DFT results

compound & symmetry & case & functional & remark & defect formation energy at mid-gap [eV] \\
\hline
stibioclaudetite (SbAsO$_{3}$) & - & Se$_{\mathrm{As}}$ defect, in the growth that favours it most & r2SCAN+rVV10 with HSE06 band edges & - & 2.29 \\
AgTaO3 & R-3c & F on O's site, in equilibrium with the phases into which the crystal would decompose & r2SCAN with HSE06 band edges & further charges may be stable & 0.49 \\
karrooite (Ti$_{2}$MgO$_{5}$) & #63 & F$_{\mathrm{O}}$ defect, site 4c at 0 0.78 0.25, in the growth that favours it most & r2SCAN with HSE06 band edges & further charges may be stable & -1.12 \\
UO$_{2}$Cl$_{2}$ & #62 & Ta$_{\mathrm{U}}$ defect, in equilibrium with the phases into which the crystal would decompose & r2SCAN with HSE06 band edges & further charges may be stable & 3.51 \\
CuLa$_{3}$O$_{2}$S$_{3}$ & #62 & Va$_{\mathrm{O}}$ defect, site 4c at 0.43 0.25 0.49, in the growth that favours it most & r2SCAN with HSE06 band edges & - & 1.68 \\
BaAs$_{2}$ & #7 & P$_{\mathrm{As}}$ defect, site 2a at 0.11 0.49 0.24, in the growth that favours it most & r2SCAN+rVV10 with HSE06 band edges & - & 0.07 \\
Sn$_{2}$O$_{5}$S & #114 & Li$_{\mathrm{Sn}}$ defect, site 8e at 0.02 0.29 0.76, in the growth that favours it most & r2SCAN with HSE06 band edges & - & -0.66 \\
Sm$_{2}$O$_{2}$CN$_{2}$ & #164 & O$_{\mathrm{i}}$ defect, in the growth that favours it most & r2SCAN with HSE06 band edges & - & 4.07 \\
Zn$_{3}$MgS$_{4}$ & #121 & F$_{\mathrm{S}}$ defect, in the growth that favours it most & r2SCAN with HSE06 band edges & further charges may be stable & 1.54 \\
2H-WTe$_{2}$ & - & H$_{\mathrm{i}}$ defect, in the growth that favours it most & r2SCAN+rVV10 with HSE06 band edges & - & 1.14 \\
Sn$_{2}$RbBr$_{5}$ & #140 & Va$_{\mathrm{Br}}$ defect, site 16l at 0.16 0.66 0.36, in the growth that favours it most & r2SCAN+rVV10 with HSE06 band edges & - & 0.28 \\
GaCdSbSe & #160 & Si$_{\mathrm{Ga}}$ defect, in the growth that favours it most & r2SCAN+rVV10 with HSE06 band edges & - & 0.58 \\
zincite (ZnO) & - & Zr$_{\mathrm{Zn}}$ defect, in the growth that favours it most & r2SCAN with HSE06 band edges & further charges may be stable & -0.71 \\
Bi2Al4O9 & Pbam & Al on Bi's site, in the growth that favours it most & r2SCAN with HSE06 band edges & further charges may be stable & 1.63 \\
15R-ZnS & R3m & Fe on Zn's site, site 3a at 0 0 0.27, in the growth that favours it most & r2SCAN with HSE06 band edges & - & 0.26 \\
Sr2RhTaO6 & I4/m & Sr on Rh's site, in the growth that favours it most & r2SCAN with HSE06 band edges & further charges may be stable & 1.49 \\
ZnBaP$_{2}$O$_{7}$ & #2 & O$_{\mathrm{i}}$ defect, in the growth that favours it most & r2SCAN with HSE06 band edges & further charges may be stable & 2.61 \\
BaGe$_{2}$P$_{2}$ & #105 & Va$_{\mathrm{Ge}}$ defect, site 4e at 0.17 0.5 0.62, in the growth that favours it most & r2SCAN with HSE06 band edges & - & 1.39 \\
rutile GeO$_{2}$ & - & As$_{\mathrm{Ge}}$ defect, in the growth that favours it most & r2SCAN with HSE06 band edges & further charges may be stable & -0.12 \\
BeCd$_{3}$S$_{4}$ & #121 & Va$_{\mathrm{Cd}}$ defect, site 2a at 0 0 0, in the growth that favours it most & r2SCAN with HSE06 band edges & - & 1.77 \\
CsCdAsSe3 & P21/c & Er on Cd's site, in the growth that favours it most & r2SCAN+rVV10 with HSE06 band edges & - & 1.20 \\
B$_{6}$P & #166 & Va$_{\mathrm{B}}$ defect, site 18h at 0.1 0.9 0.38, in the growth that favours it most & r2SCAN with HSE06 band edges & - & 4.74 \\
BeSiAsP & #24 & Si$_{\mathrm{Be}}$ defect, in the growth that favours it most & r2SCAN with HSE06 band edges & further charges may be stable & 0.94 \\
BiLuO$_{3}$ & #15 & Pb$_{\mathrm{Bi}}$ defect, in the growth that favours it most & r2SCAN with HSE06 band edges & - & 0.28 \\